Computed values

Formula  Symmetry  Functional  Result
BaCaPd2Al4  Amm2  BEEF-vdW  cell volume 365.8 Å³; number of formula units Z 2
Al2RuW  Ama2, No. 40  r2SCAN meta-GGA  volume of the unit cell (Z = 4) 232.7 Å³; volume per atom 14.54 Å³